Mn₃VO₈ [No. 36]; r²SCAN+U; hole mass (along a): 10 m_e; hole mass (along c): 10 m_e; hole mass (along b): 29 m_e
monoclinic AgCNS, P = 8 GPa; DFT (r2SCAN); lowest optical phonon at the zone centre (negative if imaginary): 28.08 cm⁻¹; mean electronic relative permittivity: 5.438; long-wavelength refractive index (mean over directions): 2.332
Ti₂CuGe [No. 123], -1% (001) biaxial strain; optB88-vdW; volume: 14.8 Å³/atom
CaTi₃O₇ [No. 11]; hybrid DFT (HSE06); calculated least direct gap: 4.49 eV
Sc₅MgAg₄ [No. 123]; DFT (r2SCAN); formation energy: -0.22 eV/atom
LaTi₂Ir₂ [No. 139], (101) surface, half a layer of La termination above Ti; DFT (r2SCAN); surface energy: 1.78 J/m2
Pd₀.₇₅Ni₀.₂₅Te₂ [No. 164], disordered solid solution; r²SCAN+rVV10; mean nearest neighbour distances (Pd–Te): 2.71 Å; mean nearest neighbour distances (Ni–Te): 2.59 Å
Y₅MgIn₄ [No. 123]; DFT (r2SCAN); nearest neighbours (Y–In): 3.23 Å; nearest neighbours (Y–Mg): 3.26 Å
LaAgOSe [No. 129]; DFT (r2SCAN); volume: 20.1 Å³/atom
Na3Gd(BO3)2 [P21/c]; DFT (r2SCAN); electrons per atom (filled shells, O 2p): 5.0; band centre from the valence band top (filled shells, O 2p): -2.38 eV
Fm-3m Mg2Ge(111) on R-3 MgTiO3(0001); r²SCAN+rVV10; work of separation: 1.13 J/m²; shortest distance across: 2.02 Å; interface dipole: 0.89 eV
YKSe₂ [No. 164]; DFT (PBEsol) (remark: without LO-TO splitting); highest zone-center phonon frequency: 219 cm-1
Au₄AgIn [No. 12], uniaxial strain ε = +0.8% along [001]; DFT (r2SCAN); lattice constant a: 5.003 Å; lattice constant b: 8.993 Å; lattice constant c: 5.029 Å; density: 15.46 g/cm³; mean distance to the nearest neighbour: 2.911 Å; shortest distance from Ag to its first shell of neighbours: 2.913 Å
2H-WSe₂ [No. 194], defect pair of an oxygen substitutional on selenium and a phosphorus substitutional on selenium; hybrid DFT (HSE06); net spin moment (charge 0): 1 μB; net spin moment (charge -1): 0 μB
α-La₂S₃; revPBE+D3; formation energy: -2.34 eV/atom; vs observed: formation enthalpy -1287 kJ/mol (orthorhombic)
K₆Li₃Al₃Sb₂As₄ [No. 15]; r²SCAN+rVV10; net magnetic moment: 0.00 μB/atom
Ti₃Ir₂In₃ [No. 189]; DFT (r2SCAN); volume: 17.7 Å³/atom
K₂CuCrS₄ [No. 70]; r²SCAN+rVV10; quadrupole coupling size (Cu): 15.3 MHz; highest NQR line (Cu): 7.79 MHz; field gradient Vzz (Cr): -2.15 ×10²¹ V/m²; field gradient's asymmetry (Cr): 0.32; quadrupole coupling size (Cr): 7.81 MHz; highest NQR line (Cr): 3.97 MHz
TiS₃ [No. 11], at 600 kelvin; r²SCAN+rVV10; median speed (heat carriers along the best direction): 3.1 km/s; median lifetime (heat carriers along the best direction): 3.6 ps
LuAlO₃ [No. 140], n-type carriers; r²SCAN with spin–orbit coupling; Seebeck coefficient at 300 K (doping 1e+18 per cm³): -452 μV/K; Seebeck coefficient at 300 K (doping 1e+19 per cm³): -258 μV/K; Seebeck coefficient at 300 K (doping 1e+20 per cm³): -94 μV/K; Seebeck coefficient at 300 K (doping 1e+21 per cm³): -22 μV/K
EuAgSeF [No. 129], uniaxial strain ε = +3% along [110]; DFT (r2SCAN); net magnetic moment: 1.75 μB/atom
MoFe2Pt3 [P4/mmm]; DFT (r2SCAN); net magnetic moment: 1.23 μB/atom
La₂NiAg₂ [No. 12]; DFT (r2SCAN); permittivity at 633 nm (ε1): -4.3; permittivity at 633 nm (ε2): 16
Rb₂CdGaSb₂ [No. 72]; r²SCAN+rVV10; volume: 33.5 Å³/atom